Computed values

When orthorhombic YZr<sub>2</sub>Ga (Cmcm, No. 63) is calculated with r2SCAN meta-GGA, the states at the Fermi level is 0.95 per eV per atom.
We ran r2SCAN meta-GGA on tetragonal Sc<sub>2</sub>MgPt (P4/mmm, No. 123) and found that its plasma frequency is 4.30 eV, its rms Fermi velocity is 5.14 ×10⁵ m/s, its resistivity times mean free path is 14.3 ×10⁻¹⁶ Ω m², its lowest plasma frequency is 3.33 eV, its highest plasma frequency is 4.70 eV and its resistivity times mean free path along best axis is 12.1 ×10⁻¹⁶ Ω m².
We ran r2SCAN+rVV10 shifted to the HSE06 gap on orthorhombic K<sub>2</sub>PdBi<sub>2</sub> (Cmcm, No. 63) and found that its refractive index at 589 nm (along a) is 2.78, its refractive index at 589 nm (along b) is 2.89 and its refractive index at 589 nm (along c) is 3.19.
When tetragonal MnNi<sub>2</sub>Rh (I-4m2, No. 119) is calculated with r2SCAN meta-GGA, the computed band gap is 0.00 eV.